We ran r2SCAN meta-GGA on FeB-type PtY(001) surface (terminated by PtY over PtY) and found that its change in distance of the outermost Pt atoms from the slab midplane on relaxation is -0.18 angstrom and its change in distance of the outermost Y atoms from the slab midplane on relaxation is -0.13 angstrom.

We ran PBEsol+DMFT at 600 K with a fixed double counting, paramagnetic on Ru<sub>2</sub>Fe (No. 63) (double counting: fixed, bands: pbesol, kelvin: 600) and found that its DMFT mass enhancement is 1.77, its DMFT electronic specific heat coefficient per formula unit is 12.8 mJ/(mol K²), its largest PM-state long-lived site magnetic moment along one axis calculated with DMFT is 0.98 Bohr magnetons and its maximum root-mean-square z component of the instantaneous local moment in DMFT is 2.13 Bohr magnetons.

We ran DFT-LDA on Ga<sub>2</sub>STe<sub>2</sub> (No. 44) (-0.75% biaxial strain in the (100) plane) and found that its calculated band gap is 1.3 eV.

We ran r2SCAN+U on MnZnGeO<sub>4</sub> (No. 62) (at 300 K) and found that its a-axis lattice thermal conductivity of a single 100 nm grain is 1.5 W/m·K, its b-axis κ<sub>ph</sub> within one 100 nm crystallite is 2.9 W/m·K and its κ<sub>L</sub> along c in a single 100 nm grain is 3.0 W/m·K.

When In<sub>3</sub>Ag<sub>2</sub>Y<sub>2</sub> (No. 12) is calculated with r2SCAN meta-GGA, the electric field gradient V<sub>zz</sub> at Y is 1.70 ×10²¹ V/m², the electric field gradient asymmetry η at the yttrium nucleus is 0.09, the electric field gradient V<sub>zz</sub> at Ag is 3.62 ×10²¹ V/m² and the electric field gradient asymmetry η at the silver nucleus is 0.93.

We ran MS1 on Sn<sub>2</sub>BeMgP<sub>4</sub> (No. 82) and found that its harmonic mean of the directional hole effective masses is 0.292 m₀.

When Al<sub>4</sub>Sr (No. 139) is calculated with r2SCAN meta-GGA, the mean Bader basin volume V<sub>Bader</sub> of Sr is 19.8 Å³ and the mean Bader basin volume V<sub>Bader</sub> of Al is 22.9 Å³.

When FeCr<sub>4</sub>V<sub>5</sub> (No. 123) is calculated with r2SCAN meta-GGA, the saturation magnetic polarisation J<sub>s</sub> is 0.23 T and the Fermi-level spin polarization is -63 %.

We ran r2SCAN meta-GGA on MnSr<sub>3</sub>N<sub>4</sub> (No. 1) and found that its closest Mn–N contact distance is 1.66 angstrom and its closest Sr–N contact distance is 2.44 angstrom.

When BiMgO(PO4) (P21/c) is calculated with r2SCAN meta-GGA, the low-frequency dielectric constant is 13.

When the point defect C<sub>As</sub> in Al<sub>2</sub>CaBa<sub>2</sub>As<sub>4</sub> (No. 12) (site 4i at 0.21 0 0.18) is calculated with HSE06 hybrid DFT, the E(1−/0) - E<sub>VBM</sub> is 0.04 eV and the E<sub>CBM</sub> - E(1−/0) is 0.80 eV.

We ran r2SCAN meta-GGA on Y2Ge2O7 (C2/m) and found that its magnetic moment per atom is 0.0 μ_B/atom.